r2SCAN+rVV10 predicts that EuGeBr4 [C2] has an in-plane hole effective mass m*h,∥ of 17 mₑ, a hole DOS effective mass of 15 mₑ, an effective density of states in the valence band at 300 K of 1.5e+21 cm⁻³, a separation of the two highest valence bands in the VBM spin channel of 0.00 eV and a magnitude of the VBM offset between spin channels of 2.62 eV.
r2SCAN+rVV10 predicts that PbEuI4 [P2/m] has an in-plane hole effective mass m*h,∥ of 20 mₑ, a hole DOS effective mass of 17 mₑ, an effective density of states in the valence band at 300 K of 1.8e+21 cm⁻³, a separation of the two highest valence bands in the VBM spin channel of 0.00 eV and a magnitude of the VBM offset between spin channels of 2.38 eV.